Simulation summary

When SiC (6H, P63mc) is measured, the surface electron affinity is 3.7 eV (300 K). r²SCAN gives the (11-20) 24R-SiC surface (space group #160) (SiC-terminated, with SiC beneath, from the bulk band edges) a surface electron affinity of 4.05 eV. r²SCAN+rVV10 predicts that a-GeAsSe (atomic ratio Ge:As:Se = 32:28:40) (remark: a learned potential made the glass) has a harmonic heat capacity (500 K) of 0.322 J/(g K) and a harmonic heat capacity (600 K) of 0.324 J/(g K).